Simulation summary

[the study of a defect (r2SCAN, along one configuration coordinate)] orthorhombic ordered Mg0.5Zn0.5S [Pna21], substitutional P impurity at the S site (P_S): RT width of the acceptor PL band = 0.40 eV, Huang–Rhys parameter S of the defect center = 13.0